PdInSn (space group Ima2) / PBEsol / volume of the unit cell: 241.0 Å³ / number of formula units Z: 4 / volume per atom: 20.08 Å³